* monoclinic Cr$_{4}$LaO$_{12}$Y$_{3}$ [Pm]: r2SCAN+U incompressibility 201 GPa
* a-GeTeSe (atomic ratio Ge:Te:Se = 29:61:10): r2SCAN+rVV10 (remark: a learned potential made the glass) ρ 5.224 g/cm3, E-modulus 19.477 GPa, mean coordination number (MCN) 2.650, average bond length d$_{avg}$ 2.637 Å, formation energy 0.026 eV/atom
* tetragonal Hg$_{3}$Mg$_{2}$Te$_{5}$ [I-4m2]: PBEsol G$_{VRH}$ 12.80 GPa, Hill-averaged Young's modulus 34.63 GPa, elastic tensor component C$_{11}$ 62.29 GPa, elastic tensor component C$_{12}$ 23.52 GPa, elastic tensor component C$_{13}$ 33.74 GPa
* sulphotsumoite (Bi$_{3}$STe$_{2}$), hole transport: HSE06+SOC Seebeck coefficient at 600 K and a carrier concentration of 1e+20 cm⁻³ 74 μV/K, Seebeck coefficient at 600 K and a carrier concentration of 1e+21 cm⁻³ 19 μV/K